First-principles data

1. LaSb3Te6 in P2_1/m, Te self-interstitial: HSE06 (remark: further charges may be stable) transition level above valence band (+2/0) 0.10 eV, transition level below conduction band (+2/0) 0.73 eV
2. bixbyite Y2O3, F–Zr complex (F_O–Zr_Y): HSE06 transition level above valence band (-1/-2) 5.54 eV, transition level below conduction band (-1/-2) 0.12 eV
3. calcium ferrite-type MgAl2O4, Mg self-interstitial: HSE06 (remark: further charges may be stable) transition level above valence band (+2/+1) 5.90 eV, transition level below conduction band (+2/+1) 1.23 eV
4. Ba2SrWO6 in R-3, N on O's site: HSE06 transition level above valence band (+3/+2) 1.00 eV, transition level below conduction band (+3/+2) 3.43 eV, transition level above valence band (+2/+1) 1.87 eV, transition level below conduction band (+2/+1) 2.57 eV, transition level above valence band (+1/-1) 2.14 eV, transition level below conduction band (+1/-1) 2.30 eV
5. molybdenite (MoS2) in P6_3/mmc, O–Re complex (O_S–Re_Mo): r2SCAN (remark: at or just beyond a band edge in HSE06) transition level above valence band (0/-1) 1.17 eV
6. monoclinic Sc2O3, O vacancy, site multiplicity 4, Wyckoff letter i, coordinates 0.03, 0, 0.66: r²SCAN with HSE06 band edges (remark: further charges may be stable) transition level above valence band (+2/+1) 3.55 eV, transition level below conduction band (+2/+1) 1.68 eV, transition level above valence band (+1/0) 4.04 eV, transition level below conduction band (+1/0) 1.19 eV
7. B3 BeSe, Li incorporated on the Be sublattice: r²SCAN with HSE06 band edges (remark: further charges may be stable) transition level above valence band (0/-1) 0.75 eV, transition level below conduction band (0/-1) 2.74 eV
8. CaMgSi in Pnma, interstitial H: r²SCAN with HSE06 band edges (remark: further charges may be stable) transition level above valence band (+1/-1) 0.01 eV, transition level below conduction band (+1/-1) 0.28 eV